Computed values

| crystal | space group | system | theory | remark | result | experiment |
|---|---|---|---|---|---|---|
| 27H-carborundum | - | +1% biaxial strain parallel to (0001) | GGA-PBEsol | - | hole effective mass (harmonic mean over directions) 0.621 m0; total energy per atom referenced to zero strain 3.764 meV per atom; mean biaxial stress (tension positive) 5.726 GPa | SiC (6H, P63mc): hole mass 1 m_e (p-type, Hall measurements) |
| Sc<sub>5</sub>IrAu<sub>4</sub> | P4/mmm | - | r²SCAN | - | density of states at the Fermi energy including spin-orbit interaction 0.63 per eV per atom | - |
| C<sub>18</sub>H<sub>26</sub>CuN<sub>4</sub>O<sub>4</sub>S<sub>2</sub> | P-1 | - | r2SCAN+rVV10 shifted to the HSE06 gap | - | refractive index for 589 nm light polarised at an angle of 27° to the b-axis 1.61; refractive index at 589 nm in a direction 35° from the a axis 1.76; refractive index n for 589 nm light polarised at 36° to the c axis 1.81 | - |
| aluminum(110) on top of dicopper tin trisulfide (010) | - | - | r2SCAN+rVV10 with HSE06 band edges | this method failed a lab check: a barrier's change between two metals on one substrate | barrier height Φ<sub>Bn</sub> 0.0263 eV; barrier height Φ<sub>Bp</sub> 0.576 eV | - |
| K3CaZn2F9 | P-3m1 | - | r²SCAN | - | energy above the ground-state hull 16 meV per atom; cohesion energy 4.15 eV per atom; ρ 3.52 g cm⁻³ | - |
| Cr<sub>2</sub>MnAl | Immm | - | r²SCAN | - | Bader partial charge averaged over Cr sites 0.00 e; Bader partial charge averaged over Mn sites -0.35 e; Bader partial charge averaged over Al sites 0.34 e | - |
| HfZrS3Te | Cm | -0.75% biaxial strain in the (100) plane | HSE06+D3(BJ) | doubtful: the gap is so narrow that the bands may be crossed or inverted | theoretical minimum vertical band gap 0.308 eV | - |
| LaRh(010) on barium stannate (110), fit 2 | - | - | r2SCAN+rVV10 | this method failed a lab check: work of separation | work of separation W<sub>sep</sub> 1.85 J/m² | - |
| LiGaTe<sub>2</sub> (lithium gallium ditelluride) | Pna2<sub>1</sub> | (010) facet, against: water | r²SCAN | - | E<sub>vac</sub> − E<sub>VBM</sub> (semilocal DFT) 5.68 eV; surface EA (semi-local DFT) 3.68 eV | - |
| LaAu<sub>2</sub>Cu<sub>2</sub> | I4/mmm | - | GGA-PBEsol | - | incompressibility 107 GPa | - |
| Ca<sub>2</sub>NiAu<sub>3</sub>Ga<sub>4</sub> | P-4m2 | +3.6% biaxial strain parallel to (100) | WC | doubtful | electronic DOS in a window of about ±0.2 eV centered on the Fermi energy 0.486 states/eV per atom | - |
| Zn<sub>4</sub>SeS<sub>3</sub> | R3m | - | r²SCAN | - | electron Fröhlich parameter α<sub>e</sub> 0.497; polaronic binding energy of a conduction electron 20 meV; conduction-band polaron mass 0.20 m0; averaged LO-phonon energy E<sub>LO</sub> 39 meV | - |
| Ca<sub>3</sub>GaN<sub>3</sub> | P2<sub>1</sub>/c | - | HSE | - | theoretical minimum direct band gap 3.37 eV; theoretical E<sub>g</sub> (with SOC) 3.36 eV | - |
| Sb2TeSe2 | Pnma | - | r2SCAN+rVV10 | - | ρ 5.99 g cm⁻³; energy relative to competing phases 23 meV per atom; cohesion energy 2.92 eV per atom | - |
| MgCr<sub>2</sub>S<sub>4</sub> (magnesium thiochromite) | C2/m | - | r2SCAN+rVV10 | - | magnetization M 0.00 μ_B/atom | - |
| Ba<sub>2</sub>Al<sub>2</sub>Se<sub>5</sub> | C2/c | - | r²SCAN | - | theoretical bandgap energy 3.21 eV | - |
| Sn<sub>2</sub>CSi | C2 | - | HSE | - | electronic DOS in a window of about ±0.2 eV centered on the Fermi energy 0.225 states/eV per atom | - |
| Cu<sub>2</sub>Ga<sub>2</sub>Te<sub>3</sub>S | C2 | - | r2SCAN+rVV10 | - | modulus of rigidity (G) 30.3 GPa; Young's modulus of elasticity 78.6 GPa; negative ratio of transverse to axial strain 0.29; ρ 5.76 g cm⁻³; K 63.7 GPa; A^U 0.73 | - |
| HgMg<sub>2</sub>Zn<sub>2</sub>SeTe<sub>4</sub> | Cm | - | HSE | doubtful: it includes the strain energy of another functional's geometry | mixing enthalpy with respect to R3m HgZn<sub>4</sub>SeTe<sub>4</sub> and R3m HgMg<sub>4</sub>SeTe<sub>4</sub> 7.689 meV per atom | - |
| Gd<sub>2</sub>TeSe<sub>2</sub> | Immm | - | r2SCAN+rVV10 | - | energy above the ground-state hull 33 meV per atom; cohesion energy 5.26 eV per atom; ρ 6.10 g cm⁻³; SOC-corrected formation energy -1.959 eV per atom | - |
| RhSi<sub>3</sub>P<sub>3</sub> | P1 | - | r²SCAN | - | ΔE<sub>f</sub> -0.38 eV per atom | - |
| NiPt<sub>2</sub> | P2<sub>1</sub>/c | - | r²SCAN | - | magnetization M 0.54 μ_B/atom | - |
| TlCuPaTe<sub>4</sub> | P2<sub>1</sub>/m | - | r2SCAN+rVV10 | - | density of states at the Fermi energy including spin-orbit interaction 0.29 per eV per atom | - |
| ScAt<sub>3</sub> | Cmcm | - | HSE06+D3(BJ) | - | theoretical bandgap energy 1.93 eV | - |